Calculated properties

DFT-r2SCAN run on Mg2IrRhZn4 (space group Amm2) finished: density = 7.764 g/cm³, mean distance to the nearest neighbour = 2.552 Å, lattice constant a = 7.019 Å, lattice constant b = 3.993 Å, lattice constant c = 9.238 Å, mean distance from the Mg site to its first shell of neighbours = 3.078 Å